Simulation summary

r2SCAN with HSE06 band edges run on sulvanite (Cu3VS4), Vac_Cu center, in the growth environment that most promotes this defect finished: formation energy at the VBM for charge state 0 = 1.22 eV, formation energy at the VBM for charge state -1 = 1.33 eV
r2SCAN with HSE06 band edges run on Ti2Pt2SnSi (space group Pm), P_Si center, 1b position, fractional coordinates 0.12, 0.5, 0.88, optimal growth conditions for forming the defect (remark: further charges may be stable) finished: formation energy at the VBM for charge state +1 = -0.17 eV, formation energy at the VBM for charge state 0 = 1.25 eV
r2SCAN with HSE06 band edges run on wurtz-stannite Cu2CdSiSe4, Al_Si center, in the growth environment that most promotes this defect finished: formation energy at the VBM for charge state 0 = 0.92 eV, formation energy at the VBM for charge state -1 = 0.99 eV
r2SCAN+rVV10 with HSE06 band edges run on AuAlSe2 (space group Ibam), Ni_Al center, in the growth environment that most promotes this defect finished: formation energy at the VBM for charge state +1 = 1.88 eV, formation energy at the VBM for charge state 0 = 1.15 eV, formation energy at the VBM for charge state -1 = 1.16 eV, formation energy at the VBM for charge state -2 = 2.98 eV, formation energy at the VBM for charge state -3 = 5.58 eV
r2SCAN+rVV10 with HSE06 band edges run on Cu2ZrTe3 (space group C2/m), Sb_Te center, most favourable growth environment for this defect, position 4i, (x, y, z) = (0.25, 0, 0.22) finished: formation energy at the VBM for charge state 0 = 0.65 eV, formation energy at the VBM for charge state -1 = 0.67 eV
r2SCAN with HSE06 band edges run on AgAlS2 (space group P3m1), V_S center, position 1c, fractional coordinates 2/3, 1/3, 0.26, growth conditions minimizing the defect's E_f (remark: further charges may be stable; The perfect crystal gains by a distortion that a defect or a carrier set off in another calculation, so it is probably unstable at 0 K, and these numbers are for the undistorted form) finished: formation energy at the VBM for charge state +2 = -1.27 eV, formation energy at the VBM for charge state +1 = 0.63 eV, formation energy at the VBM for charge state 0 = 2.19 eV
r2SCAN+rVV10 with HSE06 band edges run on alpha-SnSe, In_Sn center, in the growth environment that most promotes this defect finished: formation energy at the VBM for charge state +1 = 0.40 eV, formation energy at the VBM for charge state 0 = 0.66 eV, formation energy at the VBM for charge state -1 = 0.99 eV
r2SCAN+rVV10 with HSE06 band edges run on BaGa2Se4 (space group Cccm), Ba_i center, in the growth environment that most promotes this defect (remark: further charges may be stable) finished: formation energy at the VBM for charge state +2 = -2.26 eV